Calculated properties

| Compound | Theory | Cell volume V [Å³] | Number of atoms in the cell |
|---|---|---|---|
| β-dimolybdenum nitride | r²SCAN+rVV10 | 142.6 | 12 |